{"compound": "BaSrBi2O2S3", "space_group": "Cm, #8", "method": "DFT (r2SCAN)", "conventional cell volume (Z = 2) [Å³]": 431.7, "volume per atom [Å³]": 23.98}
{"compound": "Ba2MgS2BrCl", "space_group": "I4mm, #107", "method": "r²SCAN+D3(BJ)", "conventional cell volume (14 atoms) [Å³]": 393.3}
{"compound": "SbGaSeTe2", "space_group": "R3m", "method": "DFT (LDA)", "conventional cell volume (hexagonal axes, 15 atoms) [Å³]": 401.4, "volume per atom [Å³]": 26.76}
{"compound": "Cd2Hg2S3Te", "space_group": "Pc", "method": "HISS", "conventional cell volume [Å³]": 437.7, "number of formula units Z": 2}
{"compound": "Li2CuSb", "space_group": "Fm-3m, #225", "method": "PET-MAD-S 1.6 (machine-learned potential)", "conventional cell volume (16 atoms) [Å³]": 251.7}
{"compound": "ErCuPb", "space_group": "P63mc, #186", "method": "DFT (r2SCAN)", "conventional cell volume (Z = 2) [Å³]": 133.2}
{"compound": "WRu", "space_group": "Amm2, #38", "method": "DFT (PBE)", "conventional cell volume (Z = 6) [Å³]": 181.3, "volume per atom [Å³]": 15.11}
{"compound": "HgMn3Te4", "space_group": "P-3m1, #164", "method": "PET-OMat-S (machine-learned potential)", "conventional cell volume (8 atoms) [Å³]": 215.0}
{"compound": "Mn3Ag3SbAs2", "space_group": "P-62m, #189", "method": "DFT (r2SCAN)", "conventional cell volume (Z = 1) [Å³]": 170.0, "volume per atom [Å³]": 18.89}
{"compound": "Hg2CuTi-type Ti2CoAl", "method": "DFT (LDA)", "conventional cell volume (16 atoms) [Å³]": 214.6}
{"compound": "Hf2Nb2MoC5", "space_group": "R-3m, #166", "method": "MACE-MPA-0 (machine-learned potential)", "conventional cell volume (hexagonal axes) [Å³]": 350.4, "number of atoms in the cell": 30, "volume per atom [Å³]": 11.68}
{"compound": "KScTi2O6", "space_group": "I-42m, #121", "method": "DFT (PBE)", "conventional cell volume [Å³]": 226.0, "number of atoms in the cell": 20}